First-principles data

With r2SCAN+rVV10, we obtain for triclinic C28H40B2N8Ni (No. 2) a ⟨V_Bader⟩(N) of 10.4 Å3, a ⟨V_Bader⟩(H) of 6.6 Å3, a ⟨V_Bader⟩(Ni) of 10.9 Å3, a ⟨V_Bader⟩(B) of 2.0 Å3 and a ⟨V_Bader⟩(C) of 9.4 Å3.
With r2SCAN+U, we obtain for cubic Cr2O3 (No. 206) a ⟨V_Bader⟩(Cr) of 8.0 Å3 and a ⟨V_Bader⟩(O) of 11.4 Å3.
With r2SCAN+rVV10, we obtain for La3P2Se (Immm) a ⟨V_Bader⟩(La) of 22.6 Å3, a ⟨V_Bader⟩(P) of 32.9 Å3 and a ⟨V_Bader⟩(Se) of 32.9 Å3.
With r2SCAN+rVV10, we obtain for trigonal NbVCTe2 (No. 156) a ⟨V_Bader⟩(Nb) of 12.7 Å3, a ⟨V_Bader⟩(V) of 9.4 Å3, a ⟨V_Bader⟩(C) of 12.4 Å3 and a ⟨V_Bader⟩(Te) of 29.3 Å3.
Calculations on tetragonal NbW2 (No. 139) with r2SCAN meta-GGA yield a ⟨V_Bader⟩(Nb) of 14.1 Å3 and a ⟨V_Bader⟩(W) of 17.7 Å3.
Calculations on tetragonal LaRhPdGa2 (No. 129) with r2SCAN meta-GGA yield a ⟨V_Bader⟩(La) of 21.6 Å3, a ⟨V_Bader⟩(Rh) of 20.2 Å3, a ⟨V_Bader⟩(Pd) of 22.7 Å3 and a ⟨V_Bader⟩(Ga) of 15.6 Å3.
With r2SCAN meta-GGA, we obtain for K4Zn2SnSi (Amm2) a ⟨V_Bader⟩(K) of 25.3 Å3, a ⟨V_Bader⟩(Zn) of 31.3 Å3, a ⟨V_Bader⟩(Sn) of 55.4 Å3 and a ⟨V_Bader⟩(Si) of 45.2 Å3.
With r2SCAN meta-GGA, we obtain for W3IrB3 (Cmcm) a ⟨V_Bader⟩(W) of 12.9 Å3, a ⟨V_Bader⟩(Ir) of 15.8 Å3 and a ⟨V_Bader⟩(B) of 7.6 Å3.